r²SCAN with HSE06 band edges gives a Li antisite on the In site (Li_In) in InLi4AsO6 in C2 a ZPL (e⁻ capture at q = -1) of 2.97 eV, a lattice relaxation energy for electron capture by the -1 charge state of 1.48 eV, an average phonon energy ⟨ħω⟩ for electron trapping at a defect of charge -1 of 67 meV, a HR factor S, lower limit (e⁻ capture, charge state -1) of 22.3, a classical activation energy for non-radiative electron capture by a centre of charge -1 of 0.37 eV and a peak photon energy emitted if electron capture by the -1 charge state is radiative of 1.48 eV.